{"compound": "Al2VTe4", "space_group": "P-3m1", "system": "double counting: fixed, bands: r2scan, kelvin: 600", "method": "r²SCAN+DMFT at 600 K with a fixed double counting", "magnetic ions' share of the states at the poorer edge of the gap by DMFT, taken as 0 if there is no gap or a wide band sets it [%]": 43}